## VSn2SSe5 (P3m1)
PBEsol+DMFT results
γel: 46.332 mJ/(mol K²)

## NbAl (P63/mmc)
PBEsol+DMFT results
γel: 3.180 mJ/(mol K²)

## Ni3GeTe2 (P63/mmc), nanosheet, 2-layer
PBEsol+DMFT results
γel: 9.000 mJ/(mol K²)

## Co2Pt3Ni2 (I4mm), +1.2% axial strain in the [110] direction
PBEsol+DMFT results
γel: 128.45 mJ/(mol K²)